First-principles data

* AgTaS₃ (space group Cmcm): HSE06 with spin–orbit coupling conduction-band effective mass along the lightest axis 0.39 m_0, largest eigenvalue of the electron effective-mass tensor 0.58 m_0, conduction-band density-of-states effective mass 0.48 m_0, effective DOS Nc (T = 300 K) 8.3e+18 per cm³, mh* 0.44 m_0, effective mass of holes mh along the lowest-mass direction 0.21 m_0